Calculated properties

With DD-r²SCANH, we obtain for SO2 (space group Aea2, orthorhombic) an Eg^dir − Eg (DD-r2SCANH) of 0.79 eV.